DFT results

DFT-r2SCAN predicts that K2ZnCdSTe2 (space group Cm) has a minimum optical phonon frequency ω_min at the Γ point (imaginary modes negative) of 42.41 cm-1, a mean clamped-ion dielectric constant of 5.227 and a n_avg (long-wavelength limit, mean over directions) of 2.286.